When GaAg₅Ca (I-4m2) is calculated with PBEsol, the unit cell volume (Z = 2) is 259.6 Å³ and the volume per atom is 18.54 Å³.
When ReNbSi (Ima2) is calculated with r2SCAN, the unit cell volume is 538.9 Å³ and the number of atoms in the cell is 36.
We ran SevenNet-l3i5 (machine-learned potential) on NiPt₂Nb (C2/m) and found that its volume of the conventional unit cell (Z = 2) is 119.3 Å³ and its volume per atom is 14.91 Å³.
We ran PBEsol on V₂Se₃ (P-31c) (remark: doubtful: it relaxed to a cell whose proportions differ from the given one's by over 8%) and found that its volume of the conventional unit cell (Z = 4) is 354.4 Å³ and its volume per atom is 17.72 Å³.
We ran SOGGA11 on Zr4W4Al3Ga (Amm2) and found that its volume of the unit cell is 445.7 Å³, its number of atoms in the cell is 24 and its volume per atom is 18.57 Å³.
We ran r2SCAN on Na2Li10Sn3Sb (P4/mmm) and found that its conventional cell volume (16 atoms) is 304.3 Å³ and its volume per atom is 19.02 Å³.
When V₂MgCu₂O₈ (C2/m) is calculated with r²SCAN+U, the unit-cell volume is 290.9 Å³, the number of formula units Z is 2 and the volume per atom is 11.19 Å³.
When PbCs₂Cl₅Br (I4mm) is calculated with HSE06, the volume of the conventional unit cell is 633.1 Å³ and the number of atoms in the cell is 18.
When Na2CuP (Cmcm) is calculated with r2SCAN, the unit cell volume is 312.0 Å³ and the number of atoms in the cell is 16.
We ran r²SCAN+D4+SOC on MgRbH₂F (P4/mmm) and found that its volume of the unit cell (5 atoms) is 67.52 Å³.
We ran r²SCAN+rVV10 on Rb(HF)F·H₂O (Cc) and found that its unit cell volume (28 atoms) is 323.1 Å³.
When Rb2YInF6 (C2/c) is calculated with r2SCAN, the cell volume V is 830.8 Å³ and the number of atoms in the cell is 40.
We ran MACE-MPA-0 (machine-learned potential) on bcc nickel and found that its conventional cell volume is 21.82 Å³, its number of atoms in the cell is 2 and its volume per atom is 10.91 Å³.
We ran PBEsol on NbCoNiAl (F-43m) and found that its volume of the unit cell (Z = 4) is 205.5 Å³ and its volume per atom is 12.84 Å³.
We ran PET-OMat-S (machine-learned potential) on SnAg₂MgS₄ (P-42m) and found that its unit cell volume is 195.2 Å³ and its number of atoms in the cell is 8.
When SrClBr (P2₁/m) is calculated with r2SCAN, the unit cell volume is 197.2 Å³ and the number of atoms in the cell is 6.
When Ta₂Ti₃B₆ (Cmmm) is calculated with r2SCAN, the cell volume V is 225.3 Å³, the number of atoms in the cell is 22 and the volume per atom is 10.24 Å³.
When Ge₄Se₃S (Pm) is calculated with r²SCAN+rVV10, the unit cell volume is 184.2 Å³ and the number of formula units Z is 1.
We ran r2SCAN on Zn₂MgSr₈ (C2/m) and found that its conventional cell volume is 953.7 Å³ and its number of formula units Z is 2.
When Ag2Ga2SSe3 (P3m1) is calculated with PBE+D3(BJ), the cell volume is 189.1 Å³, the number of formula units Z is 1 and the volume per atom is 23.64 Å³.
We ran MACE-MPA-0 (machine-learned potential) on Co3CuNi4 (P4/mmm) and found that its cell volume (8 atoms) is 88.67 Å³.
We ran PET-MAD-S 1.6 (machine-learned potential) on α-moly disilicide (I4/mmm) and found that its unit cell volume (6 atoms) is 79.77 Å³.
We ran r²SCAN+rVV10 on SiC₂N₄ (Pn-3m) and found that its unit cell volume is 292.6 Å³ and its number of atoms in the cell is 14.
When MgZnF4 (P-421m) is calculated with PBE, the volume of the unit cell is 141.2 Å³ and the number of formula units Z is 2.